Simulation summary

Within r2SCAN+rVV10, trigonal CaGe2Br6 in P-31m is found to have a cell volume V (9 atoms) of 270.6 Å³.
Within HSE06, triclinic ZnGa2S2TeSe in P1 is found to have a cell volume V of 171.1 Å³ and a number of formula units Z of 1.